Computed values

With r2SCAN+rVV10 with HSE06 band edges, we obtain for h-BN (#194) (remark: The perfect crystal gains by a distortion that a defect or a carrier set off in another calculation, so it is probably unstable at 0 K, and these numbers are for the undistorted form) a p type limit above valence band of -1.18 eV.

With r2SCAN with HSE06 band edges, we obtain for LaO9Ta3 (#62) a p type limit above valence band of 1.62 eV and a n type limit below conduction band of -0.02 eV.

With r2SCAN with HSE06 band edges, we obtain for HgCd2O3 (R-3m) a p type limit above valence band of 0.51 eV and a n type limit below conduction band of -1.42 eV.

With r2SCAN with HSE06 band edges, we obtain for Al2Cu2Se3Te (#5) a p type limit above valence band of 0.03 eV and a n type limit below conduction band of 1.05 eV.